Compound	Space group	Functional	Remark	Result
Ba3Ca4H12BrCl	P-6, #174	r2SCAN	-	magnetic moment 0.00 μB/formula unit
NaReSiO6	P312, #149	r2SCAN	-	magnetic moment 0.00 μB/formula unit
CaCo2O4	P2_1/m, #11	r2SCAN	-	magnetic moment per formula unit 0.00 μB
WRhCo2	P4/mmm	WC	-	total magnetic moment 0.39 μB per formula unit
BaCuBi	P63/mmc	r2SCAN+rVV10	-	magnetic moment 0.00 μB/formula unit
GdGaAl3	I4mm	PBEsol	other calculations of this phase find no net moment	total spin moment per formula unit 6.90 μB
Os4ZnAl6Si	P1, #1	r2SCAN	-	magnetic moment 0.00 μB/formula unit
YbMnSi	Pnma, #62	r2SCAN	-	net moment per formula unit 0.00 μB
FeTa2O6	P2, #3	r2SCAN+U	-	magnetic moment per formula unit 0.00 μB
Sr3Bi2Fe2O9	C2/m, #12	r2SCAN+U	-	magnetic moment 0.00 μB per formula unit
Y2Ti3B2	P2/m, #10	r2SCAN	the magnetic order is undecided	net moment per formula unit 1.93 μB
AgCd2AlS4	Cm	HSE06	-	net moment per formula unit 0.00 μB
MnFeGe	P63/mmc	r2SCAN	other calculations of this phase find no net moment	magnetic moment 5.88 μB/formula unit
RbPtAs	P2_13, #198	r2SCAN	-	net magnetic moment 0.00 μB/formula unit
Ca2MgNi16	R3m, #160	r2SCAN	-	net moment 8.71 μB/formula unit
Hf2TiC2	Pmmn, #59	r2SCAN	-	net moment per formula unit 0.00 μB
TiNb4Mo3	Pmmm, #47	revTPSS	-	total spin moment 0.00 μB/formula unit
Sc5IrIn4	P4/mmm, #123	HSE06	-	magnetic moment 0.55 μB per formula unit
Li3MnB2O6	P2_1/c, #14	r2SCAN	-	magnetic moment per formula unit 0.00 μB
Co3Ag2Cu	C2/m, #12	PBEsol	another spin order may be lower	total magnetic moment per formula unit 4.93 μB
Co4Ni3Cu	P2/m	r2SCAN	another spin order may be lower	total magnetic moment 9.52 μB/formula unit
Li2SrP4O12	C2, #5	HSE06	-	magnetic moment per formula unit 0.00 μB
LiTlSe	P63/mmc	r2SCAN+rVV10	-	magnetic moment 0.00 μB/formula unit
hP6-WB2	-	r2SCAN	-	net moment per formula unit 0.00 μB